Calculations on CsNiGe2Te6 (#149) with r2SCAN+rVV10 yield a magnetic moment of 0.00 μB per formula unit. With r2SCAN+rVV10, we obtain for Lu2SiO5 (P21/c) a magnetic moment of 0.00 μB per formula unit. With r2SCAN+rVV10, we obtain for KCuHfS3 (#63) a magnetic moment of 0.00 μB per formula unit. With r2SCAN, we obtain for Li2CdSiSe4 (#82) a magnetic moment of 0.00 μB per formula unit. With r2SCANh, we obtain for Cs2SrMnBr6 (#164) (remark: other calculations of this phase find no net moment) a magnetic moment of 5.0 μB per formula unit. With HISS, we obtain for L12 MnPd3 (remark: other calculations of this phase find no net moment) a magnetic moment of 5.19 μB per formula unit. With r2SCAN, we obtain for AcSnO2Br (#107) a magnetic moment of 0.00 μB per formula unit. With r2SCAN, we obtain for Mg6Ti8Nb4N17 (#88) a magnetic moment of 0.00 μB per formula unit. Calculations on UIrSi (#62) with LDA (remark: other calculations of this phase find no net moment) yield a magnetic moment of 0.96 μB per formula unit. With r2SCAN, we obtain for InSbO4 (#83) a magnetic moment of 0.00 μB per formula unit. With r2SCAN, we obtain for KLiS4 (#15) a magnetic moment of 0.00 μB per formula unit. With r2SCAN, we obtain for Na2SnOsO6 (#12) (remark: the magnetic order is undecided) a magnetic moment of 0.5 μB per formula unit. With r2SCAN, we obtain for Na2Li8O5 (#12) a magnetic moment of 0.00 μB per formula unit. With r2SCAN, we obtain for antiperovskite Co3SnC (Pm-3m) a magnetic moment of 2.89 μB per formula unit. Calculations on Y2ON (#166) with r2SCAN yield a magnetic moment of 0.00 μB per formula unit. With r2SCAN, we obtain for Sc7HfZr4 (P2/m) a magnetic moment of 0.00 μB per formula unit. With r2SCAN, we obtain for TiNbN2 (#194) (remark: the magnetic order is undecided) a magnetic moment of 0.18 μB per formula unit. With r2SCAN, we obtain for TiNiPd2 (#63) a magnetic moment of 0.00 μB per formula unit. With r2SCAN, we obtain for Li2PdIn (#216) a magnetic moment of 0.00 μB per formula unit. Calculations on Mn2Fe3Co2Ni3 (P4/mmm) with N12 (remark: another spin order may be lower) yield a magnetic moment of 10.08 μB per formula unit. With r2SCAN+U, we obtain for Ba2YNi3O7 (#47) a magnetic moment of 0.00 μB per formula unit. With optB86b-vdW, we obtain for Hg3GeF6 (R-3) a magnetic moment of 0.00 μB per formula unit. Calculations on Sn2Se2S (#166) with rev-vdW-DF2 yield a magnetic moment of 0.00 μB per formula unit. Calculations on YMgSeS (#63) with r2SCAN yield a magnetic moment of 0.00 μB per formula unit.